Computed values

| Compound | Symmetry | Functional | Remark | Curie-Weiss temperature θCW [K] |
|---|---|---|---|---|
| C₆H₁₄ClGdN₁₀O₇ | P1̄ | r²SCAN+rVV10 | - | -0.33 |
| HfMg₂O₆V | P1 | r²SCAN+U | - | 5.7 |
| C6H4Cl2MnN2 | P21/c | r²SCAN+rVV10 | - | -23 |
| CuS₂V | R3m | r2SCAN | With all its spins parallel, the crystal lies 75 meV per spin above this order in r2SCAN, which is far less than in the model. So its spins don't follow the model, and none of these values can be relied on | -1410 |
| Ba₃Cr₂S₆ | R3̄c | r2SCAN | - | -104 |
| Ti3PO2 | P-3m1 | r2SCAN | - | -453 |
| F₆FeInNa | P4₂nm | r²SCAN+U | - | -1.3 |
| Ba₃MgO₉W₂ | C2 | r²SCAN+U | - | 2.5 |
| SrAg2GaF8 | P2/m | r2SCAN | - | 290 |
| O₉P₃W | Cc | r²SCAN+U | - | -0.63 |
| Fr₂O₃Rh | Cmcm | r²SCAN+rVV10 | - | -5.2 |
| Bi₂FeZr₅ | Pbam | r2SCAN | - | 39 |
| NbVNi2 | P4/mmm | r2SCAN | With all its spins parallel, the crystal lies 17 meV per spin above this order in r2SCAN, which is far less than in the model. So its spins don't follow the model, and none of these values can be relied on | -161 |
| Mn(OH)Br | C2/m | r²SCAN+U+rVV10 | - | -9.5 |
| C₁₀H₈CuN₂O₆PV | P1̄ | r²SCAN+rVV10 | - | -11 |
| LiVO(PO₄)·2H₂O | Cmce | r²SCAN+U | - | 1.0 |
| Ca2MgRhO6 | P21/c | r2SCAN | - | -194 |
| FeIrNbZn | F4̄3m | r2SCAN | - | -877 |
| GdCu(SeO3)2Cl | P-1 | r²SCAN+U | - | 1.3 |
| 12H-Ba₆Na₂O₁₇Ru₂V₂ | - | r2SCAN | - | -277 |
| Ni₉PtTi₂ | P4/mmm | r2SCAN | - | 89 |
| CuGa₂PtTi₂ | P6̄m2 | r2SCAN | - | 244 |
| TlWBr6 | C2/c | r²SCAN+U+rVV10 | - | 6.7 |
| ClF₆K₃Re | P4/mbm | r2SCAN | - | -1.3 |
| Mg₂NiO₃ | Immm | r2SCAN | - | -192 |
| Ag₆CaF₁₂ | P1 | r2SCAN | - | -28 |
| Sr3Co2WO9 | C2/m | r2SCAN | - | -360 |
| GaMgMoO₄ | Imma | r2SCAN | - | -831 |
| Sn₄V₆Zr | R3̄m | r2SCAN | - | -925 |
| Br₆MnRb₄ | R3̄c | r²SCAN+U+rVV10 | - | -1.8 |
| CuMgMn₃O₈ | Cm | r²SCAN+U | - | 84 |